Q: What does PET-OMat-S (machine-learned potential) give for GaAl₂BN₄ (space group P3m1)?
A: The unit-cell volume is 78.44 Å³ and the number of atoms in the cell is 8.

Task: estimate the PET-OMAD-S (machine-learned potential) result for ZnSiSb2 (space group P3m1).
Answer: unit-cell volume (Z = 1) 109.0 Å³